| Crystal | Space group | Functional | Formation energy [eV per atom] | expt. |
|---|---|---|---|---|
| silver antimony sulfide | Pnma, no. 62 | r2SCAN+rVV10 | -0.2 | AgSbS2 (phase not stated): formation enthalpy = -103 kJ/mol (298 K, EMF) |